Computed values

| compound | space group | case | method | remark | result | expt. |
|---|---|---|---|---|---|---|
| monoclinic CaGeSe2 | Pm | - | r2SCAN+rVV10 | - | spontaneous polarization Ps 40.0 μC/cm²; upper bound on the polarization switching barrier 33.4 meV/atom; upper limit on the depth of the polar energy well 33.4 meV/atom; upper limit of the intrinsic coercive field 9.2 MV/cm; E_nonpolar − E_polar 33.4 meV/atom | - |
| monoclinic Li2In2GeS6 | Cc | positive charge carriers (holes) | r2SCAN with spin–orbit coupling | - | Seebeck coefficient α for a doping density of 1e+18/cm³ at 600 K 698 uV/K; Seebeck coefficient α for a doping density of 1e+19/cm³ at 600 K 501 uV/K; Seebeck coefficient α for a doping density of 1e+20/cm³ at 600 K 307 uV/K; Seebeck coefficient α for a doping density of 1e+21/cm³ at 600 K 138 uV/K | - |
| orthorhombic SrCuNi2F8 | Cmmm | - | r2SCAN+U | - | distance to the convex hull 98 meV/atom; density ρ 4.43 g/cm3 | - |
| monoclinic Na2PdIn2O6 | C2/m | - | r2SCAN | - | sodium electric field gradient (Vzz) -1.16 ×10²¹ V/m²; EFG asymmetry parameter η at the Na site 0.32; Na NQCC (absolute value) 2.91 MHz; highest pure quadrupole resonance frequency of sodium 1.48 MHz; indium electric field gradient (Vzz) 8.40 ×10²¹ V/m²; EFG asymmetry parameter η at the In site 0.14 | - |
| alpha-trisilicon tetranitride | - | S atom occupying a N lattice site (S_N), 6c position, (x, y, z) = (0.0, 0.69, 0.04) | r2SCAN with HSE06 band edges | - | double acceptor level (-/2-) above Ev 4.83 eV; double acceptor level (-/2-) below Ec 1.30 eV; triple acceptor level (2-/3-) above Ev 5.21 eV; triple acceptor level (2-/3-) below Ec 0.92 eV | - |
| rhombohedral Mg3CoBr8 | R-3m | - | r2SCAN+U+rVV10 | - | formation energy from the elements -1.45 eV atom⁻¹ | - |
| cubic MnCoRuGa | F-43m | - | r2SCAN | - | bulk modulus B 184 GPa | - |
| cubic zinc telluride | - | Al-H pair (Al_Zn–H_i) | r2SCAN | - | metastable double donor level (2+/+) above Ev 0.57 eV | - |
| monoclinic Rh2SnSi | P2_1/c | - | r2SCAN | - | ħω_p (intraband, unscreened) 3.83 eV; minimum Drude plasma frequency over polarization directions 2.61 eV; lowest plasmon energy ħω_pl 19.04 eV; solar-weighted absorptance of an optically thick sample 49 %; daylight transmittance of a 10 nm film 26 %; bandwidth of hyperbolic dispersion 0.00 eV | - |
| K3FeF6 | Fm-3m | - | r2SCAN+U and HSE06 | has imaginary modes | high-frequency dielectric constant 1.99; refractive index 1.41; optical anisotropy Δn 0.000; reflectivity below the band gap 0.029; electronic contribution to the polarizability 10.1 Å³ per formula unit; highest polar longitudinal optical phonon frequency 567 cm-1 | K3FeF6 (phase not stated): refractive index 1.416 (at 589 nm) |
| VP2O7 | Fdd2 | (100) surface, ending in O over P | r2SCAN+U | - | outward shift δz of outer O atoms with respect to mid-slab 0.02 angstrom | - |
| non-crystalline 52.1HfO2·24.5TiO2·17ZrO2·6.4Sc2O3 | - | - | r2SCAN+rVV10 | a learned potential made the glass | density ρ 6.99 g/cm3 | - |
| Gd3ONSe2 | C2/m | neutral Se vacancy, site 4i at 0.21 0 0.15, Se-rich | r2SCAN | - | ΔEf 4.66 eV | - |
| tetragonal TiCoIrGe | I-4m2 | - | r2SCAN | - | number of 4s electrons per germanium atom in filled states 1.4; Ge 4s-band center vs. EF (occupied states) -10.49 eV; number of 4p electrons per germanium atom in filled states 3.1; Ge 4p-band center vs. EF (occupied states) -4.97 eV | - |
| orthorhombic Al5As3S3 | Pmm2 | - | r2SCAN | - | κL along a at 300 K (BTE, r2SCAN) 34.15 W/mK; κL along b at 300 K (r2SCAN, phonon BTE) 12.53 W/mK; lattice thermal conductivity κL in the c direction at 300 K from the phonon BTE with the r2SCAN functional 19.29 W/mK; Λ at κ_cum/κL = 0.5 (r2SCAN phonon BTE, 300 K) 199.6 nm; direction-averaged phonon thermal conductivity of the isotopically pure crystal at 300 K from the Boltzmann transport equation with r2SCAN 22.13 W/mK; 4ph scattering rate Γ_4ph normalised by the total rate for heat-carrying modes at 300 K (BTE with r2SCAN force constants) 11.6 % | - |
| tetragonal PdAg8 | I4/mmm | - | r2SCAN | - | average atomic basin volume of palladium from Bader analysis 17.5 Å3; average atomic basin volume of silver from Bader analysis 16.9 Å3 | - |
| Ba0.5Sr0.5TiO3/KTaO3 on KTaO3(001) | - | - | a dielectric-dependent hybrid with spin–orbit coupling | - | valence-band offset (Ba0.5Sr0.5TiO3 minus KTaO3) 0.425 eV; calculated Eg(Ba0.5Sr0.5TiO3) 3.22 eV; calculated Eg(KTaO3) 3.77 eV | - |
| La2ZnNiO6 | R-3 | - | r2SCAN+U | - | calculated electronic band gap 1.26 eV | - |
| tetragonal Ti2Ni2Pd2InAl | P-4m2 | - | r2SCAN | - | volume-normalized absorption cross section of a small nanosphere in water (400–700 nm) 13 μm²/μm³; volume-normalized absorption cross section of a small nanosphere in water (700–1350 nm) 6.9 μm²/μm³ | - |
| tetragonal Sr2RhPt3As4 | P-4m2 | - | r2SCAN | - | Sr 4d partial density of states at the Fermi level per eV per Sr atom 0.36; Rh 4d partial density of states at the Fermi level per eV per Rh atom 1.22; Pt 5d partial density of states at the Fermi level per eV per Pt atom 0.45; As 4s partial density of states at the Fermi level per eV per As atom 0.073; As 4p partial density of states at the Fermi level per eV per As atom 0.48 | - |
| tetragonal In2HfBr5Cl | I4mm | - | r2SCAN+rVV10 | - | calculated lowest direct energy gap with spin–orbit effects 3.11 eV | - |
| monoclinic perovskite bismuth manganese trioxide | C2/c | - | r2SCAN+U | - | elastic tensor component C11 195 GPa; elastic tensor component C12 59.0 GPa; elastic tensor component C13 82.0 GPa; elastic tensor component C22 160 GPa; elastic tensor component C23 53.3 GPa; elastic tensor component C33 233 GPa | - |
| Na2PmYF8 | I-4m2 | - | HSE06 | 4f levels left out | calculated direct band gap 9.18 eV | - |
| Y2PdPt4Ga3 | P-4m2 | - | r2SCAN | - | calculated band gap with SOC 0.00 eV | - |